First-principles data

Compound  Space group  Theory  Result
monoclinic C8H11FeO5  P2_1/m  r²SCAN+rVV10 shifted to the HSE06 gap  refractive index at long wavelengths 1.67; electronic permittivity 2.78; refractive index at 589 nm 1.70; birefringence at long wavelengths 0.128; birefringence at 589 nm 0.150; Abbe number 30
orthorhombic Cs2 Hg1 S4 Ti1  Fddd  r²SCAN+rVV10 shifted to the HSE06 gap  refractive index at long wavelengths 2.10; electronic permittivity 4.43; refractive index at 589 nm 2.21; birefringence at long wavelengths 0.120; birefringence at 589 nm 0.136; Abbe number 14
Th2NBr3  C2/m  r²SCAN+rVV10 shifted to the HSE06 gap  refractive index at long wavelengths 2.97; electronic permittivity 8.83; refractive index at 589 nm 2.57; birefringence at long wavelengths 0.410; birefringence at 589 nm 1.252; onset of direct absorption at 1 per μm 0.85 eV
orthorhombic Cs1 Hg1 Np1 S3  Cmcm  r²SCAN+rVV10 shifted to the HSE06 gap  refractive index at long wavelengths 2.34; electronic permittivity 5.47; refractive index at 589 nm 2.55; birefringence at long wavelengths 0.249; birefringence at 589 nm 0.515; onset of direct absorption at 1 per μm 2.27 eV
Ba3Ca3As4P2  P-62m  r²SCAN+rVV10 shifted to the HSE06 gap  refractive index at long wavelengths 2.73; electronic permittivity 7.43; refractive index at 589 nm 3.28; birefringence at long wavelengths 0.486; birefringence at 589 nm 1.035; onset of direct absorption at 1 per μm 1.63 eV
rhombohedral Ga2 H8 K1 Li1  R-3  r²SCAN shifted to the HSE06 gap  refractive index at long wavelengths 1.69; electronic permittivity 2.87; refractive index at 589 nm 1.73; birefringence at long wavelengths 0.009; birefringence at 589 nm 0.009; Abbe number 31
monoclinic C8H5F  P2_1  r²SCAN+rVV10 shifted to the HSE06 gap  refractive index at long wavelengths 1.81; electronic permittivity 3.29; refractive index at 589 nm 1.87; birefringence at long wavelengths 0.403; birefringence at 589 nm 0.460; Abbe number 18
rhombohedral dithallium oxide  R-3m  r²SCAN+rVV10 shifted to the HSE06 gap  refractive index at long wavelengths 3.42; electronic permittivity 11.7; refractive index at 589 nm 2.95; birefringence at long wavelengths 0.175; birefringence at 589 nm 0.008; onset of direct absorption at 1 per μm 1.25 eV